First-principles data

crystal & symmetry & system & method & result \\
\hline
Na2NiV2O4F6·2H2O & P2_1/c, #14 & - & r²SCAN+U & b-axis hole mass mh,b 1.9 m_e; mh* (∥ a) 8.6 m_e \\
CdCu2Se3SiTe & Cm, #8 & T = 300 K & DFT (r2SCAN) & intragranular κ_lat along the a axis (grain size 100 nm) 1.6 W/(m K); lattice thermal conductivity along the b axis within a single 100 nm grain 1.7 W/(m K); lattice thermal conductivity along the c axis within a single 100 nm grain 1.4 W/(m K) \\